DFT results

Mn3OF5 (Cmmm) / HSE06 / max abs(m) in Mn atomic spheres 4.27 Bohr magnetons
BaFe2Nb2(PO4)6 (P21/c) / HSE06 / max abs(m) in Fe atomic spheres 4.10 Bohr magnetons